[DFT-PBEsol] Ta11Ir4 (P42/mnm): bulk modulus = 263 GPa
[DFT-r2SCAN] HfCu4Si2 (P42/mnm, #136), (0 0 1) slab: work function = 4.69 eV
[r²SCAN+rVV10] TlAlBr4 (P2/c, #13), (0 0 1) slab, terminated by a half-occupied layer of Tl, with Br beneath: mean surface energy = 0.18 J/m², mean tensile surface stress averaged over directions = -0.2 N/m
[r²SCAN+rVV10 with HSE06 band edges] bilayer with HfSeS on top of Mo0.5W0.5S2: electron barrier from the lower sheet into the upper = -0.700 eV
[HSE06+SOC] RbAuBr3 (C2/m, #12): undoped conductivity over relaxation time (600 K) = 0.0078 ×10¹⁸ per Ω m s, undoped conductivity over relaxation time (900 K) = 0.15 ×10¹⁸ per Ω m s
[r²SCAN+rVV10] tetragonal AlGaAs2(112) [zincblende (110)]/cubic silicon(110) heterointerface, lattice match 3 (remark: not checked against measurements): valence offset (film less substrate) = -0.18 eV, conduction offset (film less substrate) = 0.44 eV
[r²SCAN with HSE06 band edges] monoclinic AgSbS2 (C2/c, #15), Sb_i center, at the chemical potential limit most favorable to the defect (remark: further charges may be stable): formation energy with Fermi level at valence band top (charge +2) = 0.07 eV, formation energy with Fermi level at valence band top (charge +1) = 0.98 eV, formation energy with Fermi level at valence band top (charge 0) = 2.14 eV, formation energy with Fermi level at valence band top (charge -1) = 3.06 eV
[DFT-r2SCAN] ordered K1.5Na0.5TeO4 (P-3m1, #164): hole mass (in the ab plane) = 2.7 m_e
[r²SCAN with HSE06 band edges] LaCuHf2N4 (Cmcm, #63), Mg_Cu center, chemical potentials set by the host's decomposition products (remark: further charges may be stable): formation energy with Fermi level at valence band top (charge 0) = 0.95 eV
[DFT-r2SCAN] Hf4Ir7Si6 (Im-3m, #229): reflectance (450 nm) = 50 %, reflectance (550 nm) = 49 %, reflectance (633 nm) = 46 %, reflectance (650 nm) = 46 %
[DFT (LDA)] AgInC4N4 (P-43m, #215), pressurized to 6 GPa (remark: without LO-TO splitting): highest zone-center phonon frequency = 2340 cm⁻¹
[DFT-r2SCAN] Sc4Hf3O12 (P-1, #2): electron Frohlich coupling = 4.72, electron polaron binding = 372 meV, electron polaron mass = 13 m_e, mean longitudinal polar phonon = 73 meV
[DFT-r2SCAN] PtAgB (R-3m), (0001) surface, ending in Ag over Pt: tensile surface stress averaged over directions = 0.1 N/m
[DFT-r2SCAN] YRh2 (Fd-3m, #227): resistivity rise at 300 K = 0.36 % per K, resistivity at 77 K = 4.2 μΩ cm, resistivity of 8nm wire along best of three axes at 300 K = 45 μΩ cm, current weighted mean free path at 300 K = 6.7 nm, Drude lifetime at 300 K = 14 fs, electronic thermal conductivity by Wiedemann Franz at 300 K = 30 W/(m K)
[DFT-HSE06] α-quartz SiO2, (O_i + S_O) complex (remark: shallow levels aren't counted): lowest stable charge = -2 e
[DFT-r2SCAN] Li2MgV4B10F2 (R-3m, #166): density = 3.51 g/cm³, energy above competing phases = 85 meV/atom, cohesive energy = 5.70 eV/atom, states at Fermi level = 0.31 per eV per atom
[DFT-r2SCAN] PrMgPt (P-62m, #189): absorption of a small sphere in water (400 to 700 nm) = 23 μm²/μm³, absorption of a small sphere in water (700 to 1350 nm) = 6.2 μm²/μm³
[DFT-HSE06] LiPa2PuS4 (P2/m): calculated band gap = 0.00 eV
[DFT-r2SCAN] Rh2Ga3 (I4/mmm, #139): resistivity times mean free path along worst axis = 32.7 ×10⁻¹⁶ Ω m²
[DFT-HSE06] monoclinic Ba2CuSi2O7: sizes of the largest moments within atomic spheres (Cu) = 0.77 μB
[r²SCAN with HSE06 band edges] BaMgO2 (P4/nmm, #129), Va_Mg center, at the chemical potential limit most favorable to the defect: formation energy with Fermi level at valence band top (charge +1) = 2.72 eV, formation energy with Fermi level at valence band top (charge -1) = 3.67 eV, formation energy with Fermi level at valence band top (charge -2) = 5.26 eV
[DFT-r2SCAN] Lu2CoAl3 (P63/mmc, #194): density = 7.65 g/cm³, energy above competing phases = -10 meV/atom, cohesive energy = 4.53 eV/atom, states at Fermi level = 0.42 per eV per atom
[r²SCAN+rVV10] hexagonal indium nitride (11-20)/orthorhombic Sr2In2O5(100) stack: shortest distance across = 2.01 Å, interface dipole = -0.13 eV
[DFT-r2SCAN] MoTcP2 (P-6m2): volume = 14.2 Å³ per atom